{"formula": "ZnNd2BaO5", "sg": "I4/mcm", "xc": "DFT (PBEsol)", "conventional cell volume [Å³]": 518.8, "number of atoms in the cell": 36}
{"formula": "GaCoSc", "sg": "P-62m", "xc": "r2SCAN meta-GGA", "conventional cell volume (9 atoms) [Å³]": 141.7}
{"formula": "Al3Ir2PtCo2", "sg": "Pmm2", "xc": "MACE-MPA-0 (machine-learned potential)", "conventional cell volume [Å³]": 107.3, "number of atoms in the cell": 8}
{"formula": "VTiBa2O6", "sg": "Fm-3m", "xc": "r2SCAN meta-GGA", "conventional cell volume (Z = 4) [Å³]": 498.4}
{"formula": "InP", "sg": "P4/mmm", "xc": "PBEsol+D3(BJ)", "conventional cell volume (2 atoms) [Å³]": 40.15}
{"formula": "scheelite-type HfSiO4", "sg": "I41/a", "xc": "SevenNet-0+D3(BJ) (machine-learned potential)", "conventional cell volume (Z = 4) [Å³]": 232.6, "volume per atom [Å³]": 9.690}
{"formula": "hexagonal La2O2S", "sg": "P-3m1", "xc": "vdW-DF-cx", "conventional cell volume (Z = 1) [Å³]": 97.27}
{"formula": "AlSbO2F4", "sg": "P21/c", "xc": "r2SCAN meta-GGA", "conventional cell volume [Å³]": 186.7, "number of atoms in the cell": 16}
{"formula": "Sn2CuAs2", "sg": "R-3m", "xc": "r2SCAN meta-GGA", "conventional cell volume (hexagonal axes) [Å³]": 339.9, "number of atoms in the cell": 15}
{"formula": "Zr6ReTe2", "sg": "P-62m", "xc": "r2SCAN+rVV10", "conventional cell volume (9 atoms) [Å³]": 195.7}
{"formula": "CdHgTe2", "sg": "R3m", "xc": "HSE06 hybrid DFT", "conventional cell volume (hexagonal axes) [Å³]": 848.1, "number of formula units Z": 6}
{"formula": "RhPt2", "sg": "I4/mmm", "xc": "r2SCAN meta-GGA", "conventional cell volume [Å³]": 89.58, "number of atoms in the cell": 6, "volume per atom [Å³]": 14.93}
{"formula": "Zr15ScLiO31", "sg": "P1", "xc": "r2SCAN meta-GGA", "conventional cell volume [Å³]": 567.4, "number of formula units Z": 1, "volume per atom [Å³]": 11.82}
{"formula": "BiY4AsO4", "sg": "Cmmm", "xc": "DFT (PBEsol)", "conventional cell volume [Å³]": 373.9, "number of formula units Z": 2}
{"formula": "Pt5Si2", "sg": "R-3m", "xc": "r2SCAN meta-GGA", "conventional cell volume (hexagonal axes) [Å³]": 332.0, "number of atoms in the cell": 21}
{"formula": "Ni5Ti", "sg": "Cmmm", "xc": "DFT (PBEsol)", "conventional cell volume (Z = 2) [Å³]": 131.6}